Computed values

formula & space group & theory & remark & result \\
\hline
ScNiBe2 & R-3m & r2SCAN & - & unit cell volume (hexagonal axes) 431.6 Å³; number of atoms in the cell 36; volume per atom 11.99 Å³ \\
CuNi2Sb2O6(OH)4 & P2_1/c & r2SCAN & - & conventional cell volume 338.6 Å³; number of formula units Z 2; volume per atom 8.910 Å³ \\
Be2SeS & P-4m2 & LDA & - & unit cell volume 60.56 Å³; number of atoms in the cell 4 \\
Mg3HgSe4 & R-3m & r2SCAN & - & unit cell volume (hexagonal axes, 24 atoms) 513.2 Å³; volume per atom 21.38 Å³ \\
Co3SiN4 & Pmn2_1 & r2SCAN & - & volume of the conventional unit cell 163.5 Å³; number of formula units Z 2; volume per atom 10.22 Å³ \\
Ca2PbS3 & P-3m1 & MS1 & - & unit-cell volume 148.7 Å³; number of atoms in the cell 6; volume per atom 24.79 Å³ \\
Lu2RuO5 & C2/m & HSE06 & - & unit cell volume 402.2 Å³; number of formula units Z 4 \\
ThMnZnSi & Cmcm & r2SCAN & - & unit cell volume (16 atoms) 308.0 Å³ \\
MgZn3S4 & R3m & vdW-DF-cx+U & - & cell volume (hexagonal axes, 24 atoms) 476.9 Å³ \\
LiMgPdSn & F-43m & PET-OMAD-S (machine-learned potential) & - & volume of the conventional unit cell (16 atoms) 265.2 Å³; volume per atom 16.58 Å³ \\
Sn2SiGe3 & Cm & r2SCAN+SOC & - & cell volume 312.9 Å³; number of formula units Z 2 \\
CaNi4Ga & Cmmm & r2SCAN & - & volume of the conventional unit cell (12 atoms) 166.6 Å³ \\
CaV2O6 & C2/c & PBEsol & - & unit cell volume (36 atoms) 575.6 Å³ \\
CaTiO3 & Amm2 & PBE & - & unit cell volume 120.0 Å³; number of formula units Z 2 \\
MnPd5P & P4/mmm & r2SCAN & - & volume of the conventional unit cell 104.4 Å³; number of atoms in the cell 7 \\
Zr3CuPd2Al3 & P-62m & PBEsol & - & cell volume 152.8 Å³; number of formula units Z 1 \\
rock-salt HfN & Fm-3m & LDA & - & unit cell volume (Z = 4) 89.20 Å³ \\
NiBNBi & P4/nmm & LDA & - & volume of the conventional unit cell (Z = 2) 101.4 Å³; volume per atom 12.68 Å³ \\
Ru2P3N & Pm & MACE-MPA-0 (machine-learned potential) & - & unit cell volume 79.98 Å³; number of atoms in the cell 6 \\
MgAgAs-type LuAuSn & - & PBE & - & cell volume V (Z = 4) 295.1 Å³ \\
Ti2Zn & P6_3/mmc & r2SCAN & doubtful: a missing or small moment may come from starting with too little spin, or none & unit cell volume (Z = 2) 95.74 Å³; volume per atom 15.96 Å³ \\
TiSiO4 & Cmmm & LDA+U & - & unit cell volume (Z = 2) 108.3 Å³ \\
Ho3Rh3Ga8 & Immm & r2SCAN & - & conventional cell volume (Z = 2) 493.6 Å³; volume per atom 17.63 Å³ \\
LaNiPdAl & P-3m1 & r2SCAN & - & unit cell volume 157.6 Å³; number of formula units Z 2 \\